Computed values

Co₂PdAsTe in P2₁/m, #11 by GGA-PBEsol → conventional cell volume 160.0 Å³, number of formula units Z 2